Calculated properties

Crystal  Space group  Case  Method  Remark  Result  observed
Mg$_5$SeS$_4$(1 1 2) surface  #139  -  r²SCAN  -  specific surface energy 0.52 J m-2  -
Tl6OSe2  C2/m  -  r²SCAN+rVV10  -  ΔH$_f$ -0.47 eV atom⁻¹  -
LaSi on Ge(100)  -  -  r²SCAN  -  energy per unit interface area -0.27 J m-2  -
AlAuZn$_2$Se$_4$(10$\bar{1}$7) surface  #166  -  r²SCAN  -  specific surface energy 0.39 J m-2  -
Cr$_2$Se$_3$  #163  under biaxial strain of +3% in the (0001) plane  r²SCAN  -  strain component in the direction normal to (0001) -2.255 %  -
Ag2ZnSnS4  I-42m  +0.5% biaxial strain in the (110) plane  PET-OMAD-S (machine-learned potential)  -  softest optical mode frequency at q = 0 (negative if unstable) 49.85 cm⁻¹  -
AlTi$_2$HfN(1 1 0) surface  #63  t$_{film}$ = 8.9 Å  r²SCAN  -  N(E) within ~0.2 eV of E$_F$ 0.840 states/eV per atom  -
Y4C7  P21/c  at 600 K  r²SCAN  -  lattice thermal conductivity (k$_L$) 3.1 W/mK; isotopically pure lattice thermal conductivity 3.1 W/mK; phonon thermal conductivity for a grain size of 100 nm 2.5 W/mK; lattice thermal diffusivity α$_L$ 1.2 mm²/s; volumetric heat capacity at constant volume 2.51 MJ/(m³ K); C$_v$-weighted anharmonic phonon linewidth as % of frequency 3.5  -
AgTmSi(10$\bar{1}$0) surface  #189  terminated by a half layer of AgTmSi, with Ag beneath  r²SCAN  -  tensile surface stress τ averaged over in-plane directions 0.4 N/m  -
RuFeSi$_8$  #65  -  GGA-PBEsol  -  ΔH$_f$ -0.24 eV atom⁻¹  -
ilmenite-type TiMnO$_3$  -  -  rev-vdW-DF2  -  ΔH$_f$ -2.57 eV atom⁻¹  formation enthalpy = -1355.6 kJ/mol, or -2.81 eV/atom (298 K)
V$_3$B$_2$(1 1 1) surface  #127  -  r²SCAN  -  WF 4.62 eV  -
HfZr3Ti4Ge4  Amm2  -  r²SCAN  -  maximum first-shell bond length around hafnium 2.842 Å  -
Al$_2$UGe  #123  -  r²SCAN  -  ΔH$_f$ -0.33 eV atom⁻¹  -
GeRuSe  #31  -  r²SCAN  without LO-TO splitting  ω$_{max}$(Γ) 291 cm⁻¹  -
dolomite-type SrSnB$_2$O$_6$  #148  T/K = 300  r²SCAN  -  50% thermal conductivity accumulation frequency at 100 nm grain size 84 cm⁻¹; 90% thermal conductivity accumulation frequency at 100 nm grain size 189 cm⁻¹  -
BaPdAuGa2  P4/nmm  -  r²SCAN  -  EFG tensor eigenvalue V$_{zz}$ for Ba -0.52 ×10²¹ V/m²; EFG asymmetry parameter η at the Ba site 0.00; Ba quadrupolar coupling constant C$_Q$ (absolute value) 2.99 MHz; highest NQR transition frequency for Ba 1.50 MHz; EFG tensor eigenvalue V$_{zz}$ for Pd -3.32 ×10²¹ V/m²; EFG asymmetry parameter η at the Pd site 0.00  -
BaTeO$_3$  #11  interstitial oxygen  r²SCAN with HSE06 band edges  further charges may be stable  unpaired electron number in the q = 0 state 0.00; unpaired electron number in the q = -1 state 1; unpaired electron number in the q = -2 state 0.00  -
YPS  Pnma  F on S's site, site 4c at 0.01 0.25 0.32, in the growth that favours it most  r²SCAN with HSE06 band edges  -  defect formation energy of the +1 charge state for E$_F$ at the valence band edge 0.28 eV; defect formation energy of the 0 charge state for E$_F$ at the valence band edge 1.17 eV  -
Cd$_2$MgO$_3$  #36  -  r²SCAN  -  k²_max (thickness-shear mode) 36.9 %; max. e31,f (clamped film) 2.01 C m⁻²; maximum piezoelectric energy-harvesting figure of merit (FOM) 36.1 GPa  -
BN  -  C migration by the interstitial mechanism, zinc-blende, charge +2  r²SCAN  this method missed its lab check  ΔE$_m$ for three-dimensional migration 1.47 eV  -
CuBiO$_3$  #62  -  r²SCAN  -  upper limit of the phonon spectrum 704 cm⁻¹; maximum longitudinal phonon frequency at the Gamma point 704 cm⁻¹; arithmetic mean of the phonon frequencies 335 cm⁻¹; Debye temperature from the mean phonon frequency 643 K; maximum phonon gap 7 cm⁻¹; zero-point energy correction 62.4 meV/atom  -
Fm-3m Ar(100) on R-3 CaPtF6(10-11)  -  -  r²SCAN+rVV10  -  work of separation 0.109 J m-2; minimum distance across the interface d$_{min}$ 3.07 Å; dipole-induced potential shift at the interface -0.208 eV  -
C$_8$H$_{12}$CaN$_2$O$_8$  #14  -  r²SCAN+rVV10  -  C 2p orbital occupancy per atom 2.3; occupied C 2p band centre relative to the VBM -5.55 eV; O 2p orbital occupancy per atom 4.8; occupied O 2p band centre relative to the VBM -3.11 eV; N 2p orbital occupancy per atom 3.1; occupied N 2p band centre relative to the VBM -4.68 eV  -
GaBa$_2$Sb$_2$  #12  -  r²SCAN+rVV10  -  absorptive part of the interband relative permittivity at 0.5 eV 6.1; absorptive part of the interband relative permittivity at 0.75 eV 5.0; absorptive part of the interband relative permittivity at 1 eV 5.6; absorptive part of the interband relative permittivity at 1.25 eV 7.1; absorptive part of the interband relative permittivity at 1.5 eV 8.7; absorptive part of the interband relative permittivity at 2 eV 9.7  -
Pt$_5$CoV$_4$  #47  -  r²SCAN  -  partial DOS of V 3d states at E$_F$ per eV and V atom 1.09; partial DOS of Co 3d states at E$_F$ per eV and Co atom 0.68; partial DOS of Pt 5d states at E$_F$ per eV and Pt atom 0.23  -
Sc2TaCo5B2  P4/mbm  (201) surface  the study of a molecule's splitting in DFT (r²SCAN, on a path from the gas that only a learned potential relaxed)  on the TaCo2 side of (201)  activation barrier E$_a$ for dissociative adsorption of H$_2$(g) calculated with the r2SCAN functional 0 eV  -
Rh4Zn3Sn  P4/mmm  -  r²SCAN  -  Fermi-level density of states 0.30 per eV per atom  -
AgTiWO6  C2/c  -  r²SCAN shifted to the HSE06 gap  -  RI (long-wavelength limit) 2.75; optical dielectric constant 7.57; real refractive index (589 nm) 4.00; zero-frequency electronic birefringence Δn(0) 0.440; 589 nm birefringence 2.703; absorption threshold for vertical transitions at α = 1 μm⁻¹ 1.82 eV  -
La2W2O9  P-1  holes  r²SCAN with spin–orbit coupling  -  S at carrier concentration 1e+18 cm⁻³ and T = 600 K 722 μV K⁻¹; S at carrier concentration 1e+19 cm⁻³ and T = 600 K 524 μV K⁻¹; S at carrier concentration 1e+20 cm⁻³ and T = 600 K 326 μV K⁻¹; S at carrier concentration 1e+21 cm⁻³ and T = 600 K 129 μV K⁻¹  -
Hg12Cd11TiO24  C2/m  -  r²SCAN  -  bulk elastic modulus 93 GPa  -
CuBSeS  #24  -  r²SCAN  signs depend on the cell's orientation  ionic contribution to the Pockels coefficient r$_{41}$ 0.34 pm/V; ionic contribution to the Pockels coefficient r$_{52}$ -0.08 pm/V; ionic contribution to the Pockels coefficient r$_{63}$ -0.21 pm/V  -